When Ti2CrRuN4 in P-6m2, hexagonal is calculated with HISS, the unit-cell volume (Z = 1) is 72.59 Å³. We ran DFT (r2SCAN) on Ti3In3Al2 in P-62m and found that its unit cell volume is 147.8 Å³ and its number of formula units Z is 1. We ran r2SCAN+rVV10 on VSe2 in R3m, rhombohedral and found that its volume of the unit cell (hexagonal axes) is 184.7 Å³ and its number of formula units Z is 3. We ran SevenNet-l3i5 (machine-learned potential) on B2 CoAl in Pm-3m, cubic and found that its conventional cell volume is 23.26 Å³ and its number of atoms in the cell is 2. We ran SevenNet-0 (machine-learned potential) on Hg3ZnSTe3 in R3m and found that its unit cell volume (hexagonal axes, 24 atoms) is 782.2 Å³. When Al5Cu2Ni3 in C2/m, monoclinic is calculated with DFT (PBE), the conventional cell volume is 267.3 Å³ and the number of formula units Z is 2. When ZrWMoO7 in C2/m is calculated with r2SCAN+rVV10, the volume of the unit cell is 631.6 Å³ and the number of formula units Z is 4. We ran rev-vdW-DF2 on SnPbS2 in Pm and found that its unit cell volume is 101.7 Å³, its number of formula units Z is 1 and its volume per atom is 25.42 Å³. When Zr3TiS8 in P1 is calculated with DFT (r2SCAN), the unit cell volume is 240.5 Å³ and the number of atoms in the cell is 12. We ran DFT (PBEsol) on SrReF6 in R-3, rhombohedral and found that its cell volume (hexagonal axes, 24 atoms) is 484.4 Å³. When Au2HgGeTe2S2 in C2, monoclinic is calculated with DFT (r2SCAN) (remark: doubtful: this method may have relaxed the cell to another structure than the given one), the cell volume V (16 atoms) is 456.2 Å³. When RuSi2O6 in P4_2/mnm, tetragonal is calculated with DFT (r2SCAN), the unit cell volume is 156.8 Å³, the number of formula units Z is 2 and the volume per atom is 8.710 Å³. When BaTaO2 in C2/m is calculated with OFR2, the unit cell volume (Z = 2) is 114.4 Å³. When Cr5Si3 in I4/mcm is calculated with DFT (r2SCAN), the volume of the unit cell (32 atoms) is 390.1 Å³. When CaPbF6 in P4_2/m, tetragonal is calculated with r2SCAN+rVV10, the unit cell volume is 205.1 Å³, the number of formula units Z is 2 and the volume per atom is 12.82 Å³. When Ca2Cu(Te2O4F2)(TeO3)2 in P-1, triclinic is calculated with r2SCAN+U, the unit cell volume is 312.4 Å³, the number of atoms in the cell is 19 and the volume per atom is 16.44 Å³. We ran DFT (PBE) on CaMg4Hf in P-6m2 and found that its conventional cell volume is 296.0 Å³, its number of atoms in the cell is 12 and its volume per atom is 24.66 Å³. When PbSnNb2O6 in P4/mmm is calculated with DFT (PBEsol), the unit cell volume is 130.8 Å³ and the number of formula units Z is 1. We ran r2SCAN+U+rVV10 on Ca7MnTaW7O32 in P1 and found that its conventional cell volume (Z = 1) is 601.0 Å³. We ran DFT (PBEsol) on MgCu2TiSe4 in I-4, tetragonal and found that its unit cell volume (16 atoms) is 357.8 Å³. When WReO6 in P4/mmm, tetragonal is calculated with DFT (PBE), the conventional cell volume (Z = 1) is 110.3 Å³ and the volume per atom is 13.79 Å³. We ran r2SCAN+D3(BJ) on As4Se3Te3 in Cm and found that its unit cell volume (20 atoms) is 516.7 Å³ and its volume per atom is 25.83 Å³. When Ta2AsP in Pc is calculated with r2SCAN+D3(BJ), the cell volume is 130.4 Å³ and the number of atoms in the cell is 8. We ran r2SCAN+rVV10 on K2PdF4 in P4/mmm and found that its cell volume V (7 atoms) is 123.1 Å³ and its volume per atom is 17.59 Å³. We ran PET-OMat-S (machine-learned potential) on InGa3P2Sb2 in Pm, monoclinic and found that its volume of the conventional unit cell (8 atoms) is 212.4 Å³ and its volume per atom is 26.56 Å³. We ran DFT (LDA) on BiInO3 in Cm, monoclinic and found that its cell volume is 155.1 Å³ and its number of formula units Z is 2. When HfZrTi6N8 in Amm2, orthorhombic is calculated with GFN1-xTB (tight binding), the unit cell volume is 300.1 Å³, the number of formula units Z is 2 and the volume per atom is 9.379 Å³. When Pt3AuSi6 in R-3m, rhombohedral is calculated with MACE-MPA-0 (machine-learned potential), the cell volume (hexagonal axes) is 497.7 Å³, the number of atoms in the cell is 30 and the volume per atom is 16.59 Å³. We ran PBE+U on Sr6Cr5O15 in C2, monoclinic and found that its unit cell volume (Z = 2) is 708.8 Å³. When K2Zn(CO3)2 in R-3m, rhombohedral is calculated with r2SCAN+rVV10, the conventional cell volume (hexagonal axes) is 387.8 Å³, the number of atoms in the cell is 33 and the volume per atom is 11.75 Å³. When NaIn3 in Pm-3m, cubic is calculated with vdW-DF-cx, the volume of the conventional unit cell is 100.6 Å³ and the number of atoms in the cell is 4. When CaSiF6 in R-3, rhombohedral is calculated with hybrid DFT (HSE06), the cell volume (hexagonal axes) is 362.9 Å³ and the number of formula units Z is 3.